YNi3Ga2 in P6/mmm, #191 was studied in r2SCAN, where its hull distance equals 14 meV atom⁻¹, its cohesive energy (E_coh) equals 4.51 eV/atom, its density of states at the Fermi level equals 0.47 per eV per atom, its γ_band equals 6.72 mJ/(mol K²) and its mass per unit volume equals 7.63 g/cc. Within r2SCAN, Zr78P22 metallic glass (at.%) (remark: a learned potential made the glass) is found to have a density of states at the Fermi level of 0.84 per eV per atom and a bare Sommerfeld coefficient of 2.4 ×10⁻⁴ k_B/K per atom. Within r2SCAN, Sc3ZrO6 in P21/m, #11 is found to have a vibrational entropy S_vib at T = 50 K of 4 J/(mol K), a vibrational entropy S_vib at T = 100 K of 27 J/(mol K), a vibrational entropy S_vib at T = 200 K of 97 J/(mol K), a vibrational entropy S_vib at T = 298 K of 165 J/(mol K), a vibrational entropy S_vib at T = 600 K of 315 J/(mol K) and a vibrational entropy S_vib at T = 1000 K of 437 J/(mol K). TaMo2N3 in R32, #155 was studied in PBEsol+DMFT, where its Sommerfeld constant equals 8.682 mJ/(mol K²).